DFT results

According to r²SCAN, HgS₂Sn in No. 156 (remark: doubtful: it relaxed to a cell whose proportions differ from the given one's by over 8%; without LO-TO splitting) has an ω_max(Γ) of 350 cm-1.
According to r²SCAN, CoMn₇ in No. 229 has a Co magnetic moment of 1.80 Bohr magnetons.
At the r²SCAN+rVV10 level, CaHfBi2 in R-3m shows a CIELAB lightness L* of 65, an a* of 7, a b* of -4 and a C*ab of 8.
At the r²SCAN shifted to the HSE06 gap level, K₂N₃Tc in No. 63 shows a n (E ∥ a, λ = 589 nm) of 2.43, an index of refraction along b at a wavelength of 589 nm of 2.74 and a refractive index along the c axis at 589 nm of 1.71.
According to HSE06, CCaCl₂N₂Yb in No. 8 has a calculated smallest direct gap of 3.26 eV, a calculated band gap with SOC of 2.60 eV and a calculated min. direct gap (incl. SOC) of 2.63 eV.
At the r²SCAN level, IrRuScTa in No. 216 shows a net magnetization of 0.14 μB/atom.
At the r²SCAN level, EuO₆SbSr₂ in No. 148 shows a ΔEf of -2.73 eV atom⁻¹.
According to r²SCAN, Ba₂GaPPt₆ in No. 166 has an orbital-resolved DOS at EF for Ba 5d (eV⁻¹ per Ba atom) of 0.17, an orbital-resolved DOS at EF for Pt 5d (eV⁻¹ per Pt atom) of 0.42, an orbital-resolved DOS at EF for Ga 4s (eV⁻¹ per Ga atom) of 0.004, an orbital-resolved DOS at EF for Ga 4p (eV⁻¹ per Ga atom) of 0.14 and an orbital-resolved DOS at EF for P 3p (eV⁻¹ per P atom) of 0.32.
According to mBJ, BaMg₃O₄ in No. 65 has a hole eff. mass (directional harmonic avg.) of 1.181 m0.
According to r²SCAN, BaZnAs2O7 in P21/c has a NN As–O separation of 1.66 Å, a NN Zn–O separation of 1.99 Å and a NN Ba–O separation of 2.65 Å.
At the r²SCAN level, the (311) surface of Fe10AlB3 in Fm-3m shows a surface energy σ of 2.51 J/m2.
According to r²SCAN, BaSn₂ in No. 141 has a bare intraband plasma frequency ħω_p of 2.93 eV, a lowest principal unscreened plasma frequency of 2.44 eV, a lowest plasmon energy of 10.65 eV, a total solar absorptance of an opaque surface of 49 %, a T_lum (film thickness 10 nm) of 38 % and a spectral extent of optical hyperbolicity of 0.00 eV.
At the r²SCAN+rVV10 with HSE06 band edges level, the P3̄m1 La₂O₃ (0001)/R3̄m CsICl₂ (101̄1) interface shows a hole barrier from La₂O₃ into CsICl₂ of 0.15 eV and an electron barrier from CsICl₂ into La₂O₃ of 2.21 eV.
At the r²SCAN+rVV10 level, VSnAs2 in Cm shows a ΔEf of -0.18 eV atom⁻¹.
According to HSE06, Cr₂K₂Te₆Ti in No. 12 has a calculated smallest direct gap of 0.57 eV.
At the r²SCAN with HSE06 band edges level, a Cl-site vacancy in CClLaN₂ in No. 11 (in equilibrium with the phases into which the crystal would decompose) shows a formation energy at the VBM for charge state +1 of -2.03 eV, a formation energy at the VBM for charge state 0 of 1.64 eV and a formation energy at the VBM for charge state -1 of 5.83 eV.